PbCdSn2Se4 (Pmmm) by optB88-vdW => cell volume V (8 atoms) 217.5 Å³
matlockite-type SrFBr (P4/nmm) by MACE-MPA-0 (machine-learned potential) (remark: doubtful: it relaxed to a cell whose proportions differ from the given one's by over 8%) => unit cell volume (6 atoms) 140.8 Å³, volume per atom 23.46 Å³
La2YAlO6 (P3m1) by PBE => volume of the unit cell 140.7 Å³, number of formula units Z 1, volume per atom 14.07 Å³
Ba3Ta4O12 (Im-3m) by r²SCAN => unit cell volume 529.3 Å³, number of atoms in the cell 38
Ca4NiS6 (R-3c) by HSE06 => conventional cell volume (hexagonal axes) 1403 Å³, number of atoms in the cell 66
Ni3AuSi6 (R-3m) by r²SCAN => unit cell volume (hexagonal axes) 409.8 Å³, number of atoms in the cell 30, volume per atom 13.66 Å³
V4AlGa (Cmmm) by PET-MAD-S 1.6 (machine-learned potential) => conventional cell volume 166.5 Å³, number of atoms in the cell 12
La4CoBi2 (Cmmm) by AM05 => volume of the conventional unit cell 412.8 Å³, number of atoms in the cell 14